We ran DFT-r2SCAN on K₂O₃Pb (Cmc2₁, No. 36) and found that its powder d is 4.31 pm/V, its largest d with pump and harmonic polarised alike is 7.15 pm/V and its Miller ratio is 0.301 pm/V.
When In₂Ti₃V (P3̄m1, No. 164) is calculated with DFT-r2SCAN, the interband ε2 (3 eV) is 17 and the interband ε2 (5 eV) is 8.1.
We ran DFT-r2SCAN on BaMgPd₂ (R3̄m, No. 166) and found that its volume is 25.2 Å³ per atom.
When Li₈NbO₆ (P1̄, No. 2) is calculated with DFT-r2SCAN, the net moment is 0.00 μB per atom.
We ran DFT-r2SCAN on Fe₃GeTa₂ (P6₃/mmc, No. 194) and found that its log moment slope with log volume is 1.86 and its hydrostatic bulk modulus is 191 GPa.
We ran r2SCAN+rVV10 on OTl₂ (R3̄m, No. 166) and found that its bulk modulus is 29 GPa.
When NiIr2F9 (P321) is calculated with r2SCAN+U, the site moments (Ni) is 1.75 μB and the site moments (Ir) is -0.25 μB.
When MgZrN2 (I41/amd) is calculated with Boltzmann equation in r2SCAN, the share of the lattice thermal conductivity that is tunnelling between modes at 300 K by the Boltzmann equation in r2SCAN is 3.65 %, the ratio of the best direction's lattice thermal conductivity to the worst's at 300 K by the Boltzmann equation in r2SCAN is 1.24, the lattice thermal conductivity in its worst direction at 300 K by the Boltzmann equation in r2SCAN is 10.46 W/(m K), the mean width of the phonons, as a share of their frequency, at 300 K by the Boltzmann equation in r2SCAN is 1.79 % and the mean lattice thermal conductivity at 300 K by the Boltzmann equation in r2SCAN is 12.16 W/(m K).